DFT results

[r²SCAN] trigonal CaTaSbO6 in No. 163, 121Sb Mössbauer spectrum: isomer shift against InSb (Sb) = 8.16 mm/s, quadrupole coupling (Sb) = -0.96 mm/s, field gradient Vzz (Sb) = 2.20 ×10²¹ V/m², field gradient's asymmetry (Sb) = 0.00
[r²SCAN] tetragonal Sc5AlSb2 in No. 140, 121Sb Mössbauer spectrum: isomer shift against InSb (Sb) = 1.82 mm/s, quadrupole coupling (Sb) = 4.94 mm/s, field gradient Vzz (Sb) = -11.3 ×10²¹ V/m², field gradient's asymmetry (Sb) = 0.87
[r²SCAN] orthorhombic RbWSbO6 in No. 46, 121Sb Mössbauer spectrum: isomer shift against InSb (Sb) = 8.84 mm/s, quadrupole coupling (Sb) = 2.67 mm/s, field gradient Vzz (Sb) = -6.09 ×10²¹ V/m², field gradient's asymmetry (Sb) = 0.31
[r²SCAN] hexagonal Sc2CSb in No. 194, 121Sb Mössbauer spectrum: isomer shift against InSb (Sb) = -0.62 mm/s, quadrupole coupling (Sb) = 15.07 mm/s, field gradient Vzz (Sb) = -34.4 ×10²¹ V/m², field gradient's asymmetry (Sb) = 0.00
[r²SCAN+rVV10] rhombohedral KTl2SbCl6 in No. 146, 121Sb Mössbauer spectrum: isomer shift against InSb (Sb) = -10.33 mm/s, quadrupole coupling (Sb) = 1.03 mm/s, field gradient Vzz (Sb) = -2.34 ×10²¹ V/m², field gradient's asymmetry (Sb) = 0.00
[r²SCAN+rVV10] tetragonal Ca4BiSbN in No. 107, 121Sb Mössbauer spectrum: isomer shift against InSb (Sb) = 1.24 mm/s
[r²SCAN] SrRh2Sb in R-3m, 121Sb Mössbauer spectrum: isomer shift against InSb (Sb) = 2.46 mm/s, quadrupole coupling (Sb) = -5.45 mm/s, field gradient Vzz (Sb) = 12.4 ×10²¹ V/m², field gradient's asymmetry (Sb) = 0.00